Computed values

Q: What does r2SCAN+rVV10 give for YbGeTe3 [P-31m]?
A: The energy above hull is 62 meV/atom, the cohesive energy is 3.50 eV/atom, the states at Fermi level is 0.87 per eV per atom, the unenhanced Sommerfeld coefficient is 10.20 mJ/(mol K²), the density is 6.42 g/cm³ and the formation energy with spin-orbit coupling is -0.751 eV/atom.

Q: What does r2SCAN give for Ca2Mg2Zn [R-3m]?
A: The energy above hull is 67 meV/atom, the cohesive energy is 1.92 eV/atom, the states at Fermi level is 0.64 per eV per atom, the unenhanced Sommerfeld coefficient is 7.55 mJ/(mol K²) and the density is 2.40 g/cm³.

Task: estimate the r2SCAN result for VNi4Al5 [P4/mmm].
Answer: energy above hull 17 meV/atom, cohesive energy 4.72 eV/atom, states at Fermi level 0.36 per eV per atom, unenhanced Sommerfeld coefficient 8.5 mJ/(mol K²) and density 5.67 g/cm³

Q: What does r2SCAN give for La4PtAg2In [R-3m]?
A: The energy above hull is 17 meV/atom, the cohesive energy is 4.31 eV/atom, the states at Fermi level is 0.72 per eV per atom, the unenhanced Sommerfeld coefficient is 13.60 mJ/(mol K²), the density is 8.16 g/cm³ and the formation energy with spin-orbit coupling is -0.610 eV/atom.

Task: estimate the r2SCAN result for La2Ni4GaSi [P-3m1].
Answer: energy above hull 23 meV/atom, cohesive energy 4.81 eV/atom, states at Fermi level 0.72 per eV per atom, unenhanced Sommerfeld coefficient 13.60 mJ/(mol K²) and density 7.09 g/cm³

Q: What does r2SCAN give for NbCo7 [Fm-3m]?
A: The energy above hull is 124 meV/atom, the cohesive energy is 4.85 eV/atom, the states at Fermi level is 0.73 per eV per atom, the unenhanced Sommerfeld coefficient is 13.76 mJ/(mol K²) and the density is 9.10 g/cm³.

Q: What does r2SCAN give for SrPdPt2Ga4 [R-3m]?
A: The energy above hull is 105 meV/atom, the cohesive energy is 4.27 eV/atom, the states at Fermi level is 0.28 per eV per atom, the unenhanced Sommerfeld coefficient is 5.36 mJ/(mol K²), the density is 9.63 g/cm³ and the formation energy with spin-orbit coupling is -0.679 eV/atom.

Q: What does r2SCAN give for Pd3Cu3B [Fd-3m]?
A: The energy above hull is 0.0 meV/atom, the cohesive energy is 4.50 eV/atom, the states at Fermi level is 0.25 per eV per atom, the unenhanced Sommerfeld coefficient is 4.13 mJ/(mol K²) and the density is 10.02 g/cm³.

Q: What does r2SCAN+rVV10 give for Ba12PdAu5 [C2/m]?
A: The energy above hull is 17 meV/atom, the cohesive energy is 3.28 eV/atom, the states at Fermi level is 0.75 per eV per atom, the unenhanced Sommerfeld coefficient is 32.0 mJ/(mol K²), the density is 5.33 g/cm³ and the formation energy with spin-orbit coupling is -0.489 eV/atom.

Task: estimate the r2SCAN result for Sc4V2Ge3C3 [C2/c].
Answer: energy above hull 28 meV/atom, cohesive energy 5.73 eV/atom, states at Fermi level 0.44 per eV per atom, unenhanced Sommerfeld coefficient 12.5 mJ/(mol K²) and density 5.09 g/cm³

Task: estimate the r2SCAN+rVV10 result for Y2Te [C2/m].
Answer: energy above hull 41 meV/atom, cohesive energy 4.76 eV/atom, states at Fermi level 0.63 per eV per atom, unenhanced Sommerfeld coefficient 4.41 mJ/(mol K²), density 5.80 g/cm³ and formation energy with spin-orbit coupling -1.024 eV/atom

Q: What does r2SCAN give for TiMnPt2Ga2 [P-3m1]?
A: The energy above hull is 18 meV/atom, the cohesive energy is 4.92 eV/atom, the states at Fermi level is 0.40 per eV per atom, the unenhanced Sommerfeld coefficient is 5.58 mJ/(mol K²), the density is 11.59 g/cm³ and the formation energy with spin-orbit coupling is -0.751 eV/atom.

Q: What does r2SCAN give for SrNbRuAs2 [I-4m2]?
A: The energy above hull is 108 meV/atom, the cohesive energy is 4.82 eV/atom, the states at Fermi level is 0.45 per eV per atom, the unenhanced Sommerfeld coefficient is 5.25 mJ/(mol K²) and the density is 6.75 g/cm³.

Task: estimate the r2SCAN result for NbW3Mo8 [Cmmm].
Answer: energy above hull 11 meV/atom, cohesive energy 6.31 eV/atom, states at Fermi level 0.47 per eV per atom, unenhanced Sommerfeld coefficient 13.2 mJ/(mol K²), density 12.31 g/cm³ and formation energy with spin-orbit coupling -0.025 eV/atom

Task: estimate the r2SCAN result for Ta3RuRh2 [P4/mmm].
Answer: energy above hull 75 meV/atom, cohesive energy 7.26 eV/atom, states at Fermi level 0.91 per eV per atom, unenhanced Sommerfeld coefficient 12.84 mJ/(mol K²), density 14.97 g/cm³ and formation energy with spin-orbit coupling -0.424 eV/atom

Q: What does r2SCAN give for Y5Mg8Cu5 [Pmma]?
A: The energy above hull is 1 meV/atom, the cohesive energy is 3.17 eV/atom, the states at Fermi level is 0.76 per eV per atom, the unenhanced Sommerfeld coefficient is 32.4 mJ/(mol K²) and the density is 4.09 g/cm³.

Task: estimate the r2SCAN result for BaRh2Ge2 [Fddd].
Answer: energy above hull 51 meV/atom, cohesive energy 4.91 eV/atom, states at Fermi level 0.56 per eV per atom, unenhanced Sommerfeld coefficient 6.55 mJ/(mol K²) and density 7.43 g/cm³

Task: estimate the r2SCAN+rVV10 result for UHf2S6 [C2/m].
Answer: energy above hull 66 meV/atom, cohesive energy 5.94 eV/atom, states at Fermi level 0.28 per eV per atom, unenhanced Sommerfeld coefficient 5.85 mJ/(mol K²), density 5.99 g/cm³ and formation energy with spin-orbit coupling -1.739 eV/atom

Q: What does r2SCAN give for CaAu2Ga2 [I4/mmm]?
A: The energy above hull is 31 meV/atom, the cohesive energy is 3.50 eV/atom, the states at Fermi level is 0.42 per eV per atom, the unenhanced Sommerfeld coefficient is 4.95 mJ/(mol K²), the density is 9.33 g/cm³ and the formation energy with spin-orbit coupling is -0.586 eV/atom.

Q: What does r2SCAN give for Cu7Ag [I4/mmm]?
A: The energy above hull is 55 meV/atom, the cohesive energy is 3.71 eV/atom, the states at Fermi level is 0.27 per eV per atom, the unenhanced Sommerfeld coefficient is 5.12 mJ/(mol K²) and the density is 9.41 g/cm³.

Task: estimate the r2SCAN result for Zr3Ti3NiAs2 [P-62m].
Answer: energy above hull 0.0 meV/atom, cohesive energy 5.46 eV/atom, states at Fermi level 0.75 per eV per atom, unenhanced Sommerfeld coefficient 16.02 mJ/(mol K²) and density 6.61 g/cm³

Task: estimate the r2SCAN result for CeNiZn2 [Cmcm].
Answer: energy above hull 0.0 meV/atom, cohesive energy 3.29 eV/atom, states at Fermi level 0.87 per eV per atom, unenhanced Sommerfeld coefficient 8.20 mJ/(mol K²) and density 7.88 g/cm³

Task: estimate the r2SCAN result for TiPH [P-6m2].
Answer: energy above hull 0.0 meV/atom, cohesive energy 4.36 eV/atom, states at Fermi level 0.04 per eV per atom, unenhanced Sommerfeld coefficient 0.30 mJ/(mol K²) and density 4.15 g/cm³

Task: estimate the r2SCAN result for HfTi4Al [Cmmm].
Answer: energy above hull 68 meV/atom, cohesive energy 4.92 eV/atom, states at Fermi level 1.19 per eV per atom, unenhanced Sommerfeld coefficient 16.86 mJ/(mol K²), density 6.20 g/cm³ and formation energy with spin-orbit coupling -0.135 eV/atom